Computed values

Task: estimate the r2SCAN result for Au$_{3}$Sn$_{4}$U$_{3}$ (space group I$\bar{4}$3d).
Answer: energy above the convex hull 0.0 meV per atom, atomisation energy per atom 4.38 eV/atom, electronic DOS g(E$_{F}$) 0.59 per eV per atom, band-structure Sommerfeld coefficient γ$_{band}$ 14.0 mJ/(mol K²), density ρ 11.86 g/cm³ and formation energy E$_{f}$ calculated with spin–orbit coupling (SOC) -0.420 eV/atom
Measurements on it find a Sommerfeld coefficient of 840 mJ/(mol K²) (Y3Au3Sb4 type, polycrystal, C/T extrapolated to 0 K including low-temperature upturn).

Q: What does r2SCAN give for CuGa$_{17}$Zn$_{11}$ (space group Cm)?
A: The energy above the convex hull is 99 meV per atom, the atomisation energy per atom is 2.27 eV/atom, the electronic DOS g(E$_{F}$) is 0.27 per eV per atom, the band-structure Sommerfeld coefficient γ$_{band}$ is 18.3 mJ/(mol K²) and the density ρ is 6.75 g/cm³.

Task: estimate the r2SCAN result for CoMgPd$_{6}$ (space group P4/mmm).
Answer: energy above the convex hull 33 meV per atom, atomisation energy per atom 4.10 eV/atom, electronic DOS g(E$_{F}$) 1.02 per eV per atom, band-structure Sommerfeld coefficient γ$_{band}$ 19.20 mJ/(mol K²) and density ρ 10.19 g/cm³

Task: estimate the r2SCAN+rVV10 result for Ir$_{2}$La$_{2}$Te (space group P6$_{3}$/mmc).
Answer: energy above the convex hull 3 meV per atom, atomisation energy per atom 6.43 eV/atom, electronic DOS g(E$_{F}$) 0.27 per eV per atom, band-structure Sommerfeld coefficient γ$_{band}$ 3.25 mJ/(mol K²), density ρ 9.59 g/cm³ and formation energy E$_{f}$ calculated with spin–orbit coupling (SOC) -1.186 eV/atom

Q: What does r2SCAN+rVV10 give for La$_{3}$OZn (space group Imma)?
A: The energy above the convex hull is 14 meV per atom, the atomisation energy per atom is 4.82 eV/atom, the electronic DOS g(E$_{F}$) is 0.62 per eV per atom, the band-structure Sommerfeld coefficient γ$_{band}$ is 7.35 mJ/(mol K²) and the density ρ is 6.66 g/cm³.

Q: What does r2SCAN give for As$_{5}$GeY$_{6}$ (space group C2/m)?
A: The energy above the convex hull is 49 meV per atom, the atomisation energy per atom is 5.21 eV/atom, the electronic DOS g(E$_{F}$) is 0.32 per eV per atom, the band-structure Sommerfeld coefficient γ$_{band}$ is 9.0 mJ/(mol K²) and the density ρ is 5.47 g/cm³.

Q: What does r2SCAN give for Cu$_{4}$Pt$_{3}$Ti$_{4}$ (space group Immm)?
A: The energy above the convex hull is 31 meV per atom, the atomisation energy per atom is 5.23 eV/atom, the electronic DOS g(E$_{F}$) is 0.55 per eV per atom, the band-structure Sommerfeld coefficient γ$_{band}$ is 14.3 mJ/(mol K²), the density ρ is 11.02 g/cm³ and the formation energy E$_{f}$ calculated with spin–orbit coupling (SOC) is -0.561 eV/atom.

Task: estimate the r2SCAN result for Ni$_{6}$RhZn (space group P4/mmm).
Answer: energy above the convex hull 48 meV per atom, atomisation energy per atom 4.41 eV/atom, electronic DOS g(E$_{F}$) 0.73 per eV per atom, band-structure Sommerfeld coefficient γ$_{band}$ 13.76 mJ/(mol K²) and density ρ 9.59 g/cm³

Task: estimate the r2SCAN+rVV10 result for Bi$_{3}$Hf$_{4}$Te (space group Pmmn).
Answer: energy above the convex hull 0.0 meV per atom, atomisation energy per atom 5.03 eV/atom, electronic DOS g(E$_{F}$) 0.41 per eV per atom, band-structure Sommerfeld coefficient γ$_{band}$ 7.76 mJ/(mol K²), density ρ 11.85 g/cm³ and formation energy E$_{f}$ calculated with spin–orbit coupling (SOC) -0.424 eV/atom

Task: estimate the r2SCAN+rVV10 result for Cu2HgI5 (space group P1).
Answer: energy above the convex hull 74 meV per atom, atomisation energy per atom 2.21 eV/atom, electronic DOS g(E$_{F}$) 0.35 per eV per atom, band-structure Sommerfeld coefficient γ$_{band}$ 6.56 mJ/(mol K²), density ρ 5.85 g/cm³ and formation energy E$_{f}$ calculated with spin–orbit coupling (SOC) -0.175 eV/atom

Q: What does r2SCAN give for Mg$_{3}$Pd$_{2}$Y (space group P6/mmm)?
A: The energy above the convex hull is 71 meV per atom, the atomisation energy per atom is 3.45 eV/atom, the electronic DOS g(E$_{F}$) is 0.51 per eV per atom, the band-structure Sommerfeld coefficient γ$_{band}$ is 7.20 mJ/(mol K²) and the density ρ is 5.19 g/cm³.

Q: What does r2SCAN give for Ba2NiRh2 (space group Immm)?
A: The energy above the convex hull is 76 meV per atom, the atomisation energy per atom is 4.02 eV/atom, the electronic DOS g(E$_{F}$) is 0.57 per eV per atom, the band-structure Sommerfeld coefficient γ$_{band}$ is 6.75 mJ/(mol K²) and the density ρ is 7.63 g/cm³.

Q: What does r2SCAN give for Au$_{4}$Cu$_{3}$Mg$_{2}$ (space group C2/m)?
A: The energy above the convex hull is 39 meV per atom, the atomisation energy per atom is 3.48 eV/atom, the electronic DOS g(E$_{F}$) is 0.25 per eV per atom, the band-structure Sommerfeld coefficient γ$_{band}$ is 5.22 mJ/(mol K²), the density ρ is 12.33 g/cm³ and the formation energy E$_{f}$ calculated with spin–orbit coupling (SOC) is -0.293 eV/atom.

Q: What does r2SCAN give for Au$_{2}$GaLa$_{2}$ (space group P4/mbm)?
A: The energy above the convex hull is 104 meV per atom, the atomisation energy per atom is 4.31 eV/atom, the electronic DOS g(E$_{F}$) is 0.65 per eV per atom, the band-structure Sommerfeld coefficient γ$_{band}$ is 7.65 mJ/(mol K²), the density ρ is 9.54 g/cm³ and the formation energy E$_{f}$ calculated with spin–orbit coupling (SOC) is -0.820 eV/atom.

Q: What does r2SCAN give for AgPdV$_{3}$ (space group I4mm)?
A: The energy above the convex hull is 72 meV per atom, the atomisation energy per atom is 4.26 eV/atom, the electronic DOS g(E$_{F}$) is 0.79 per eV per atom, the band-structure Sommerfeld coefficient γ$_{band}$ is 9.30 mJ/(mol K²) and the density ρ is 8.32 g/cm³.

Q: What does r2SCAN give for Ag$_{5}$CaIn$_{2}$ (space group Immm)?
A: The energy above the convex hull is 96 meV per atom, the atomisation energy per atom is 2.78 eV/atom, the electronic DOS g(E$_{F}$) is 0.40 per eV per atom, the band-structure Sommerfeld coefficient γ$_{band}$ is 7.52 mJ/(mol K²) and the density ρ is 7.73 g/cm³.

Task: estimate the r2SCAN result for Ba2SrGe2 (space group Immm).
Answer: energy above the convex hull 96 meV per atom, atomisation energy per atom 3.31 eV/atom, electronic DOS g(E$_{F}$) 0.11 per eV per atom, band-structure Sommerfeld coefficient γ$_{band}$ 1.30 mJ/(mol K²) and density ρ 4.76 g/cm³

Task: estimate the r2SCAN result for CaPd$_{2}$Sn (space group R$\bar{3}$m).
Answer: energy above the convex hull 41 meV per atom, atomisation energy per atom 4.11 eV/atom, electronic DOS g(E$_{F}$) 0.46 per eV per atom, band-structure Sommerfeld coefficient γ$_{band}$ 4.32 mJ/(mol K²), density ρ 7.24 g/cm³ and formation energy E$_{f}$ calculated with spin–orbit coupling (SOC) -0.721 eV/atom

Q: What does r2SCAN+rVV10 give for AuInMnTe$_{3}$ (space group Cmcm)?
A: The energy above the convex hull is 73 meV per atom, the atomisation energy per atom is 3.21 eV/atom, the electronic DOS g(E$_{F}$) is 0.31 per eV per atom, the band-structure Sommerfeld coefficient γ$_{band}$ is 4.44 mJ/(mol K²), the density ρ is 7.87 g/cm³ and the formation energy E$_{f}$ calculated with spin–orbit coupling (SOC) is -0.304 eV/atom.

Task: estimate the r2SCAN result for YTiC2 (space group P63/mmc).
Answer: energy above the convex hull 68 meV per atom, atomisation energy per atom 6.66 eV/atom, electronic DOS g(E$_{F}$) 0.33 per eV per atom, band-structure Sommerfeld coefficient γ$_{band}$ 3.08 mJ/(mol K²) and density ρ 5.17 g/cm³

Task: estimate the r2SCAN result for MgRh$_{2}$Sc$_{3}$ (space group P4/mmm).
Answer: energy above the convex hull 4 meV per atom, atomisation energy per atom 4.84 eV/atom, electronic DOS g(E$_{F}$) 0.50 per eV per atom, band-structure Sommerfeld coefficient γ$_{band}$ 7.08 mJ/(mol K²) and density ρ 5.36 g/cm³

Task: estimate the r2SCAN+rVV10 result for Br$_{4}$I$_{2}$Rb$_{2}$Rh (space group Fmmm).
Answer: energy above the convex hull 57 meV per atom, atomisation energy per atom 2.88 eV/atom, electronic DOS g(E$_{F}$) 0.40 per eV per atom, band-structure Sommerfeld coefficient γ$_{band}$ 8.46 mJ/(mol K²), density ρ 4.80 g/cm³ and formation energy E$_{f}$ calculated with spin–orbit coupling (SOC) -1.068 eV/atom

Task: estimate the r2SCAN result for Ni$_{5}$V$_{4}$ (space group I4/mmm).
Answer: energy above the convex hull 85 meV per atom, atomisation energy per atom 4.79 eV/atom, electronic DOS g(E$_{F}$) 0.98 per eV per atom, band-structure Sommerfeld coefficient γ$_{band}$ 20.79 mJ/(mol K²) and density ρ 7.91 g/cm³

Task: estimate the r2SCAN result for Am$_{2}$N$_{4}$U (space group Pbam).
Answer: energy above the convex hull 0.0 meV per atom, atomisation energy per atom 5.61 eV/atom, electronic DOS g(E$_{F}$) 0.96 per eV per atom, band-structure Sommerfeld coefficient γ$_{band}$ 15.75 mJ/(mol K²), density ρ 12.47 g/cm³ and formation energy E$_{f}$ calculated with spin–orbit coupling (SOC) -1.539 eV/atom

Q: What does r2SCAN give for NiPd$_{2}$Sn$_{6}$ (space group P2$_{1}$/c)?
A: The energy above the convex hull is 88 meV per atom, the atomisation energy per atom is 3.79 eV/atom, the electronic DOS g(E$_{F}$) is 0.37 per eV per atom, the band-structure Sommerfeld coefficient γ$_{band}$ is 7.74 mJ/(mol K²), the density ρ is 8.53 g/cm³ and the formation energy E$_{f}$ calculated with spin–orbit coupling (SOC) is -0.179 eV/atom.

Q: What does r2SCAN give for Cr$_{8}$Fe (space group I4/mmm)?
A: The energy above the convex hull is 96 meV per atom, the atomisation energy per atom is 3.52 eV/atom, the electronic DOS g(E$_{F}$) is 0.13 per eV per atom, the band-structure Sommerfeld coefficient γ$_{band}$ is 2.88 mJ/(mol K²) and the density ρ is 6.87 g/cm³.

Task: estimate the r2SCAN result for Ga$_{2}$Mg$_{6}$Pd (space group P$\bar{6}$2m).
Answer: energy above the convex hull 3 meV per atom, atomisation energy per atom 2.52 eV/atom, electronic DOS g(E$_{F}$) 0.37 per eV per atom, band-structure Sommerfeld coefficient γ$_{band}$ 7.83 mJ/(mol K²) and density ρ 3.79 g/cm³

Task: estimate the r2SCAN result for B19 AuCd.
Answer: energy above the convex hull 0.0 meV per atom, atomisation energy per atom 2.46 eV/atom, electronic DOS g(E$_{F}$) 0.25 per eV per atom, band-structure Sommerfeld coefficient γ$_{band}$ 1.20 mJ/(mol K²), density ρ 13.65 g/cm³ and formation energy E$_{f}$ calculated with spin–orbit coupling (SOC) -0.207 eV/atom
When AuCd (phase not stated) is measured, the formation enthalpy is -9.28 kcal/mol (298.15 K). When AuCd (trigonal, P31m) is measured, the density is 14.02 g/cm³ (298 K, X-ray density, X-ray diffraction).

Q: What does r2SCAN give for MgRhSn (space group P4/nmm)?
A: The energy above the convex hull is 10 meV per atom, the atomisation energy per atom is 3.98 eV/atom, the electronic DOS g(E$_{F}$) is 0.56 per eV per atom, the band-structure Sommerfeld coefficient γ$_{band}$ is 3.96 mJ/(mol K²), the density ρ is 6.99 g/cm³ and the formation energy E$_{f}$ calculated with spin–orbit coupling (SOC) is -0.503 eV/atom.

Q: What does r2SCAN give for Ag$_{8}$CaGa$_{4}$ (space group I4/mmm)?
A: The energy above the convex hull is 31 meV per atom, the atomisation energy per atom is 2.93 eV/atom, the electronic DOS g(E$_{F}$) is 0.25 per eV per atom, the band-structure Sommerfeld coefficient γ$_{band}$ is 7.7 mJ/(mol K²) and the density ρ is 8.47 g/cm³.

Task: estimate the r2SCAN result for Co$_{2}$Hf$_{2}$Si$_{3}$Zr (space group Cmcm).
Answer: energy above the convex hull 19 meV per atom, atomisation energy per atom 6.06 eV/atom, electronic DOS g(E$_{F}$) 0.52 per eV per atom, band-structure Sommerfeld coefficient γ$_{band}$ 9.92 mJ/(mol K²), density ρ 8.89 g/cm³ and formation energy E$_{f}$ calculated with spin–orbit coupling (SOC) -0.830 eV/atom

Q: What does r2SCAN give for AlNiPdSc (space group F$\bar{4}$3m)?
A: The energy above the convex hull is 30 meV per atom, the atomisation energy per atom is 4.86 eV/atom, the electronic DOS g(E$_{F}$) is 0.51 per eV per atom, the band-structure Sommerfeld coefficient γ$_{band}$ is 4.76 mJ/(mol K²) and the density ρ is 6.64 g/cm³.